## Li$_2$CaHfF$_8$ in I$\bar{4}$
the Bethe-Salpeter equation for an X-ray absorption spectrum (on r²SCAN's bands) results
remark: at one of F's 2 sites
BSE absorption cross-section at the first F K-edge peak: 1.02 Mb